First-principles data

Within PBEsol+DMFT, Ti₂CN [P3̄m1] is found to have an electronic specific-heat coefficient γ of 2.488 mJ/(mol K²). Within PBEsol+DMFT, SrMg₂Rh₄Si₄ [I4̄2m] (pressurized to 5 GPa) is found to have an electronic specific-heat coefficient γ of 10.35 mJ/(mol K²). Within PBEsol+DMFT, VFe₄Pd [F4̄3m] (at the lattice parameters of NbFe₄Pd) is found to have an electronic specific-heat coefficient γ of 193.14 mJ/(mol K²). Within PBEsol+DMFT, Co₂Cu₃Au₃ [P2/m] is found to have an electronic specific-heat coefficient γ of 146.88 mJ/(mol K²). Within PBEsol+DMFT, the Co₃Zn(112̄0) surface [R3̄m] (3.8-Å-thick slab) is found to have an electronic specific-heat coefficient γ of 97.76 mJ/(mol K²). Rh₂CuGe [Fm3̄m] was studied in PBEsol+DMFT, where its electronic specific-heat coefficient γ equals 4.120 mJ/(mol K²). MoPdCo₂Ge₂ [P4mm] was studied in PBEsol+DMFT, where its electronic specific-heat coefficient γ equals 13.914 mJ/(mol K²). Within PBEsol+DMFT, Hf2TiN [Immm] is found to have an electronic specific-heat coefficient γ of 5.248 mJ/(mol K²). the Co₂Pt(001) surface [I4₁/amd] (11.0-Å-thick slab) was studied in PBEsol+DMFT, where its electronic specific-heat coefficient γ equals 69.69 mJ/(mol K²). Pd₈SbP₂ [C2/m] was studied in PBEsol+DMFT, where its electronic specific-heat coefficient γ equals 9.21 mJ/(mol K²). Within PBEsol+DMFT, V₃NiN [Pm3̄m] is found to have an electronic specific-heat coefficient γ of 17.010 mJ/(mol K²). Within PBEsol+DMFT, VTi₃C₃N [R3m] is found to have an electronic specific-heat coefficient γ of 7.024 mJ/(mol K²).